{"formula": "Lu2Ni12P7", "sg": "P-6", "xc": "r2SCAN", "unscreened intraband plasma energy [eV]": 1.91, "unscreened plasma energy (minimum over polarisation directions) [eV]": 1.20, "energy of the lowest plasmon mode [eV]": 20.29, "localised surface plasmon Q factor (−ε_1/ε_2) for 633 nm light": 0.01, "solar energy absorption of an opaque layer [%]": 46, "visible light transmittance of a 10 nm film [%]": 33}
{"formula": "Rh3TiMg2", "sg": "Cmmm, No. 65", "xc": "r2SCAN", "unscreened intraband plasma energy [eV]": 4.47, "unscreened plasma energy (minimum over polarisation directions) [eV]": 4.38, "energy of the lowest plasmon mode [eV]": 14.44, "solar energy absorption of an opaque layer [%]": 42, "visible light transmittance of a 10 nm film [%]": 26, "width of the photon-energy range with hyperbolic dispersion [eV]": 0.00}
{"formula": "DyCoSi", "sg": "Pnma", "xc": "r2SCAN", "unscreened intraband plasma energy [eV]": 2.20, "unscreened plasma energy (minimum over polarisation directions) [eV]": 2.03, "energy of the lowest plasmon mode [eV]": 16.52, "solar energy absorption of an opaque layer [%]": 51, "visible light transmittance of a 10 nm film [%]": 26, "width of the photon-energy range with hyperbolic dispersion [eV]": 0.00}
{"formula": "Ag8Au3", "sg": "C2/m", "xc": "r2SCAN", "unscreened intraband plasma energy [eV]": 7.92, "unscreened plasma energy (minimum over polarisation directions) [eV]": 7.71, "localised surface plasmon Q factor (−ε_1/ε_2) for 633 nm light": 7.8, "solar energy absorption of an opaque layer [%]": 12, "visible light transmittance of a 10 nm film [%]": 60, "width of the photon-energy range with hyperbolic dispersion [eV]": 0.00}
{"formula": "Pt2Mg2Sr", "sg": "I4/mmm, No. 139", "xc": "r2SCAN", "unscreened intraband plasma energy [eV]": 5.20, "unscreened plasma energy (minimum over polarisation directions) [eV]": 4.18, "energy of the lowest plasmon mode [eV]": 7.04, "solar energy absorption of an opaque layer [%]": 42, "visible light transmittance of a 10 nm film [%]": 30, "width of the photon-energy range with hyperbolic dispersion [eV]": 0.00}
{"formula": "Y2Cu12Al5", "sg": "R-3m", "xc": "r2SCAN", "unscreened intraband plasma energy [eV]": 4.17, "unscreened plasma energy (minimum over polarisation directions) [eV]": 3.87, "energy of the lowest plasmon mode [eV]": 14.55, "localised surface plasmon Q factor (−ε_1/ε_2) for 633 nm light": 0.93, "solar energy absorption of an opaque layer [%]": 30, "visible light transmittance of a 10 nm film [%]": 35}
{"formula": "Cu4Y3Ge2Si2", "sg": "Immm, No. 71", "xc": "r2SCAN", "unscreened intraband plasma energy [eV]": 3.15, "unscreened plasma energy (minimum over polarisation directions) [eV]": 2.38, "energy of the lowest plasmon mode [eV]": 15.76, "solar energy absorption of an opaque layer [%]": 52, "visible light transmittance of a 10 nm film [%]": 26, "width of the photon-energy range with hyperbolic dispersion [eV]": 0.00}
{"formula": "AgCu2Mg3Y3", "sg": "P-62m, No. 189", "xc": "r2SCAN", "unscreened intraband plasma energy [eV]": 3.76, "unscreened plasma energy (minimum over polarisation directions) [eV]": 3.17, "energy of the lowest plasmon mode [eV]": 11.73, "localised surface plasmon Q factor (−ε_1/ε_2) for 633 nm light": 0.57, "solar energy absorption of an opaque layer [%]": 34, "visible light transmittance of a 10 nm film [%]": 31}
{"formula": "BiIrMg2", "sg": "P4/mmm, No. 123", "xc": "r2SCAN", "unscreened intraband plasma energy [eV]": 7.40, "unscreened plasma energy (minimum over polarisation directions) [eV]": 5.51, "energy of the lowest plasmon mode [eV]": 12.66, "localised surface plasmon Q factor (−ε_1/ε_2) for 633 nm light": 0.71, "solar energy absorption of an opaque layer [%]": 28, "visible light transmittance of a 10 nm film [%]": 29}
{"formula": "PtFe4", "sg": "I4/m, No. 87", "xc": "r2SCAN", "unscreened intraband plasma energy [eV]": 5.87, "unscreened plasma energy (minimum over polarisation directions) [eV]": 5.57, "localised surface plasmon Q factor (−ε_1/ε_2) for 633 nm light": 0.38, "solar energy absorption of an opaque layer [%]": 35, "visible light transmittance of a 10 nm film [%]": 25, "mean imaginary part of the interband dielectric function from 800 to 2500 nm": 40}
{"formula": "Al7Mg2La3", "sg": "R-3m, No. 166", "xc": "r2SCAN", "unscreened intraband plasma energy [eV]": 2.96, "unscreened plasma energy (minimum over polarisation directions) [eV]": 2.84, "energy of the lowest plasmon mode [eV]": 12.91, "localised surface plasmon Q factor (−ε_1/ε_2) for 633 nm light": 0.09, "solar energy absorption of an opaque layer [%]": 35, "visible light transmittance of a 10 nm film [%]": 15}
{"formula": "In3IrMg2", "sg": "P6_3/mmc, No. 194", "xc": "r2SCAN", "unscreened intraband plasma energy [eV]": 4.92, "unscreened plasma energy (minimum over polarisation directions) [eV]": 4.78, "energy of the lowest plasmon mode [eV]": 12.91, "solar energy absorption of an opaque layer [%]": 38, "visible light transmittance of a 10 nm film [%]": 17, "width of the photon-energy range with hyperbolic dispersion [eV]": 0.00}
{"formula": "PtRhSb2", "sg": "P-3m1, No. 164", "xc": "r2SCAN", "unscreened intraband plasma energy [eV]": 6.29, "unscreened plasma energy (minimum over polarisation directions) [eV]": 5.89, "energy of the lowest plasmon mode [eV]": 17.63, "localised surface plasmon Q factor (−ε_1/ε_2) for 633 nm light": 0.56, "solar energy absorption of an opaque layer [%]": 35, "visible light transmittance of a 10 nm film [%]": 31}
{"formula": "Y4NS3", "sg": "I4/mmm, No. 139", "xc": "r2SCAN", "unscreened intraband plasma energy [eV]": 5.28, "unscreened plasma energy (minimum over polarisation directions) [eV]": 4.02, "energy of the lowest plasmon mode [eV]": 2.52, "width of the transparent region above the plasmon frequency [eV]": 0.52, "localised surface plasmon Q factor (−ε_1/ε_2) for 633 nm light": 2.7, "solar energy absorption of an opaque layer [%]": 32}
{"formula": "AsSe5", "sg": "Cm, No. 8", "xc": "r2SCAN+rVV10", "unscreened intraband plasma energy [eV]": 2.90, "unscreened plasma energy (minimum over polarisation directions) [eV]": 1.20, "energy of the lowest plasmon mode [eV]": 19.83, "solar energy absorption of an opaque layer [%]": 57, "visible light transmittance of a 10 nm film [%]": 30, "width of the photon-energy range with hyperbolic dispersion [eV]": 0.27}
{"formula": "Sn2In7Ca2", "sg": "C2/m, No. 12", "xc": "r2SCAN", "unscreened intraband plasma energy [eV]": 4.91, "unscreened plasma energy (minimum over polarisation directions) [eV]": 4.61, "energy of the lowest plasmon mode [eV]": 11.52, "localised surface plasmon Q factor (−ε_1/ε_2) for 633 nm light": 1.1, "solar energy absorption of an opaque layer [%]": 21, "visible light transmittance of a 10 nm film [%]": 18}
{"formula": "PdSc3O", "sg": "Cmcm, No. 63", "xc": "r2SCAN", "unscreened intraband plasma energy [eV]": 2.71, "unscreened plasma energy (minimum over polarisation directions) [eV]": 1.78, "energy of the lowest plasmon mode [eV]": 8.60, "localised surface plasmon Q factor (−ε_1/ε_2) for 633 nm light": 0.45, "solar energy absorption of an opaque layer [%]": 47, "visible light transmittance of a 10 nm film [%]": 43}
{"formula": "La4GeAs2", "sg": "I-42d, No. 122", "xc": "r2SCAN+rVV10", "unscreened intraband plasma energy [eV]": 2.03, "unscreened plasma energy (minimum over polarisation directions) [eV]": 1.97, "energy of the lowest plasmon mode [eV]": 13.90, "solar energy absorption of an opaque layer [%]": 57, "visible light transmittance of a 10 nm film [%]": 45, "width of the photon-energy range with hyperbolic dispersion [eV]": 0.00}
{"formula": "Rh3Mo2V", "sg": "Cmmm, No. 65", "xc": "r2SCAN", "unscreened intraband plasma energy [eV]": 6.50, "unscreened plasma energy (minimum over polarisation directions) [eV]": 6.12, "energy of the lowest plasmon mode [eV]": 9.86, "localised surface plasmon Q factor (−ε_1/ε_2) for 633 nm light": 0.12, "solar energy absorption of an opaque layer [%]": 31, "visible light transmittance of a 10 nm film [%]": 9}
{"formula": "AuAg2Ba2", "sg": "Amm2, No. 38", "xc": "r2SCAN", "unscreened intraband plasma energy [eV]": 3.23, "unscreened plasma energy (minimum over polarisation directions) [eV]": 3.01, "energy of the lowest plasmon mode [eV]": 7.69, "localised surface plasmon Q factor (−ε_1/ε_2) for 633 nm light": 0.73, "solar energy absorption of an opaque layer [%]": 43, "visible light transmittance of a 10 nm film [%]": 50}
{"formula": "PtLi2P2", "sg": "P4/mbm, No. 127", "xc": "r2SCAN", "unscreened intraband plasma energy [eV]": 3.82, "unscreened plasma energy (minimum over polarisation directions) [eV]": 2.70, "energy of the lowest plasmon mode [eV]": 18.69, "solar energy absorption of an opaque layer [%]": 67, "visible light transmittance of a 10 nm film [%]": 64, "width of the photon-energy range with hyperbolic dispersion [eV]": 0.00}
{"formula": "PdMg2Ca8", "sg": "C2/m, No. 12", "xc": "r2SCAN", "unscreened intraband plasma energy [eV]": 3.14, "unscreened plasma energy (minimum over polarisation directions) [eV]": 3.08, "energy of the lowest plasmon mode [eV]": 9.20, "localised surface plasmon Q factor (−ε_1/ε_2) for 633 nm light": 1.6, "solar energy absorption of an opaque layer [%]": 28, "visible light transmittance of a 10 nm film [%]": 60}
{"formula": "ZnCuTi4N2", "sg": "P-6m2, No. 187", "xc": "r2SCAN", "unscreened intraband plasma energy [eV]": 3.24, "unscreened plasma energy (minimum over polarisation directions) [eV]": 1.86, "energy of the lowest plasmon mode [eV]": 15.67, "solar energy absorption of an opaque layer [%]": 44, "visible light transmittance of a 10 nm film [%]": 26, "width of the photon-energy range with hyperbolic dispersion [eV]": 0.00}
{"formula": "Sn2Al3PdMg3", "sg": "P-62m, No. 189", "xc": "r2SCAN", "unscreened intraband plasma energy [eV]": 4.64, "unscreened plasma energy (minimum over polarisation directions) [eV]": 3.81, "energy of the lowest plasmon mode [eV]": 14.46, "localised surface plasmon Q factor (−ε_1/ε_2) for 633 nm light": 0.07, "solar energy absorption of an opaque layer [%]": 36, "visible light transmittance of a 10 nm film [%]": 11}
{"formula": "AlTa6Si", "sg": "Pm-3, No. 200", "xc": "r2SCAN", "unscreened intraband plasma energy [eV]": 4.36, "energy of the lowest plasmon mode [eV]": 20.17, "solar energy absorption of an opaque layer [%]": 40, "visible light transmittance of a 10 nm film [%]": 17, "mean imaginary part of the interband dielectric function from 800 to 2500 nm": 37}
{"formula": "Nb2O3F3", "sg": "R-3m, No. 166", "xc": "r2SCAN", "unscreened intraband plasma energy [eV]": 3.45, "unscreened plasma energy (minimum over polarisation directions) [eV]": 2.84, "energy of the lowest plasmon mode [eV]": 1.93, "width of the transparent region above the plasmon frequency [eV]": 2.04, "solar energy absorption of an opaque layer [%]": 53, "visible light transmittance of a 10 nm film [%]": 98}
{"formula": "Cd3YbO4", "sg": "Cmmm, No. 65", "xc": "r2SCAN", "unscreened intraband plasma energy [eV]": 2.36, "unscreened plasma energy (minimum over polarisation directions) [eV]": 2.14, "energy of the lowest plasmon mode [eV]": 1.36, "width of the transparent region above the plasmon frequency [eV]": 2.36, "solar energy absorption of an opaque layer [%]": 76, "visible light transmittance of a 10 nm film [%]": 93}
{"formula": "MgRhAl3", "sg": "Pnma", "xc": "r2SCAN", "unscreened intraband plasma energy [eV]": 4.44, "unscreened plasma energy (minimum over polarisation directions) [eV]": 3.46, "energy of the lowest plasmon mode [eV]": 16.55, "localised surface plasmon Q factor (−ε_1/ε_2) for 633 nm light": 0.45, "solar energy absorption of an opaque layer [%]": 32, "visible light transmittance of a 10 nm film [%]": 20}
{"formula": "CuRu3Sc4", "sg": "P4/mmm, No. 123", "xc": "r2SCAN", "unscreened intraband plasma energy [eV]": 4.73, "unscreened plasma energy (minimum over polarisation directions) [eV]": 4.54, "energy of the lowest plasmon mode [eV]": 11.44, "localised surface plasmon Q factor (−ε_1/ε_2) for 633 nm light": 0.10, "solar energy absorption of an opaque layer [%]": 41, "visible light transmittance of a 10 nm film [%]": 32}
{"formula": "AlGe", "sg": "Cm, No. 8", "xc": "r2SCAN", "unscreened intraband plasma energy [eV]": 6.00, "unscreened plasma energy (minimum over polarisation directions) [eV]": 1.59, "energy of the lowest plasmon mode [eV]": 15.33, "interband threshold energy E_ib [eV]": 0.32, "solar energy absorption of an opaque layer [%]": 45, "visible light transmittance of a 10 nm film [%]": 27}
{"formula": "Pr3Sn5", "sg": "Cmcm", "xc": "r2SCAN", "unscreened intraband plasma energy [eV]": 2.49, "unscreened plasma energy (minimum over polarisation directions) [eV]": 2.32, "energy of the lowest plasmon mode [eV]": 13.33, "solar energy absorption of an opaque layer [%]": 42, "visible light transmittance of a 10 nm film [%]": 19, "width of the photon-energy range with hyperbolic dispersion [eV]": 0.00}
{"formula": "SnSc4Se3", "sg": "I4/mmm, No. 139", "xc": "r2SCAN", "unscreened intraband plasma energy [eV]": 4.10, "unscreened plasma energy (minimum over polarisation directions) [eV]": 3.99, "energy of the lowest plasmon mode [eV]": 17.45, "solar energy absorption of an opaque layer [%]": 56, "visible light transmittance of a 10 nm film [%]": 39, "width of the photon-energy range with hyperbolic dispersion [eV]": 0.00}